Computed values

Na6S2Se (I4/mmm); PET-OMat-S (machine-learned potential); unit cell volume (18 atoms): 443.7 Å³; volume per atom: 24.65 Å³
ZrCuAl (P-6m2); SevenNet-0 (machine-learned potential) (remark: doubtful); unit cell volume: 102.1 Å³; number of atoms in the cell: 6; volume per atom: 17.01 Å³
trigonal CaZn(SO4)2 (No. 147); DFT-r2SCAN; unit-cell volume (Z = 1): 145.0 Å³
rhombohedral LiGaAlSiSb (No. 160); DFT-r2SCAN; unit cell volume (hexagonal axes, 15 atoms): 326.6 Å³
trigonal TeP2O6F2 (No. 147); SCAN+rVV10; volume of the conventional unit cell: 152.2 Å³; number of formula units Z: 1
tetragonal CoWSi2 (No. 123); PET-OMat-S (machine-learned potential); conventional cell volume: 51.00 Å³; number of atoms in the cell: 4
rhombohedral ZnIn22SnO32 (No. 160); r2SCAN+rVV10; unit cell volume (hexagonal axes, 168 atoms): 2330 Å³
face-centered cubic elemental barium; DFT-PBE; volume of the unit cell: 255.8 Å³; number of atoms in the cell: 4
orthorhombic TaW2B4 (No. 71); DFT-r2SCAN; volume of the unit cell (14 atoms): 137.6 Å³
hexagonal NaZnGe (No. 194); DFT-PBE; volume of the unit cell (Z = 2): 120.9 Å³
tetragonal ordered Sr0.5Ca0.5TiN2 (No. 99); DFT-r2SCAN; unit-cell volume: 112.3 Å³; number of atoms in the cell: 8
tetragonal Ba3LaZn4 (No. 123); PET-OMat-S (machine-learned potential); unit cell volume (Z = 1): 260.5 Å³
trigonal platinum dibismuthide (No. 157); r2SCAN+rVV10; cell volume: 234.0 Å³; number of formula units Z: 3
monoclinic In3Al2N5 (No. 12); PET-OMAD-S (machine-learned potential); unit-cell volume: 218.2 Å³; number of formula units Z: 2
cubic Zr3VNi8Ga4 (No. 221); DFT-r2SCAN; conventional cell volume: 215.2 Å³; number of atoms in the cell: 16
hexagonal CoFe (No. 187); PET-OMat-S (machine-learned potential); unit cell volume: 19.99 Å³; number of atoms in the cell: 2; volume per atom: 9.993 Å³
rhombohedral ordered Si0.125Ge0.875 (No. 146); GFN1-xTB (tight binding); unit cell volume (hexagonal axes, 24 atoms): 529.3 Å³; volume per atom: 22.06 Å³
monoclinic lithium metaplumbate (No. 15); DFT-PBE; volume of the conventional unit cell: 273.5 Å³; number of atoms in the cell: 24
BaCaAs2 (P-6m2); DFT-r2SCAN; volume of the unit cell (4 atoms): 126.2 Å³
tetragonal Hf2TaRu5B2 (No. 127); DFT-r2SCAN; unit-cell volume: 273.2 Å³; number of formula units Z: 2
Zr3TiS5Se3 (P3m1); rVV10; volume of the unit cell: 280.0 Å³; number of atoms in the cell: 12
orthorhombic Cu2SiSe3 (No. 36); DFT-PBEsol; volume of the conventional unit cell: 489.9 Å³; number of formula units Z: 4; volume per atom: 20.41 Å³
cubic RuAg (No. 221); DFT-r2SCAN; cell volume (2 atoms): 30.63 Å³; volume per atom: 15.31 Å³
cubic Ti2Pt6B (No. 225); PET-OMat-S (machine-learned potential); volume of the unit cell: 538.8 Å³; number of atoms in the cell: 36